We ran HSE06 on MgIr4Si6 (I-42m, #121) and found that its computed SOC-corrected band gap is 0.00 eV.
When Nb on W's site next to P on Se's site in 2H-WSe2 (P63/mmc) is calculated with HSE06 (remark: shallow levels aren't counted), the most positive stable charge state is 0 e and the lowest charge at which the defect is stable is -2 e.